{"compound": "Ba2HfMoO6", "space_group": "P4/mmm, #123", "method": "HSE06", "total spin moment [μB/formula unit]": 0.00}
{"compound": "NiSi5P4", "space_group": "I-4, #82", "method": "r2SCAN", "net moment per formula unit [μB]": 0.00}
{"compound": "PtCo3SiS2", "space_group": "R-3m", "method": "PBE", "remark": "another spin order may be lower", "net moment [μB/formula unit]": 2.63}
{"compound": "Sc2ZrN", "space_group": "Immm, #71", "method": "r²SCAN+rVV10", "total magnetic moment per formula unit [μB]": 0.00}
{"compound": "Sr2RuSnO6", "space_group": "I4/m, #87", "method": "HSEsol", "remark": "another spin order may be lower", "total spin moment [μB/formula unit]": 2.0}
{"compound": "Bi2TeSe2", "space_group": "Pnma, #62", "method": "r²SCAN+rVV10", "total spin moment per formula unit [μB]": 0.00}
{"compound": "FeB-type LaSi", "space_group": "Pnma, #62", "method": "HSE06", "total spin moment [μB/formula unit]": 0.00}
{"compound": "Lu2FeB2C2", "space_group": "Ibam, #72", "method": "PBE", "net moment [μB/formula unit]": 0.00}